First-principles data

Q: What does the Boltzmann equation for a metal (r2SCAN, scaled by Ziman's formula, with PBEsol's spin-orbit correction) give for AlRe4Ti5 (space group R-3m) (spin-orbit: if heavy)?
A: The electrical resistivity due to phonon scattering at 77 K in the Ziman approximation, using r2SCAN with any correction for spin-orbit interaction is 10.27 uOhm cm.

Task: estimate the the Boltzmann equation for a metal (r2SCAN, scaled by Ziman's formula, with PBEsol's spin-orbit correction) result for Ag4Mg2Ac (space group I4/mmm) (spin-orbit: if heavy).
Answer: electrical resistivity due to phonon scattering at 77 K in the Ziman approximation, using r2SCAN with any correction for spin-orbit interaction 3.86 uOhm cm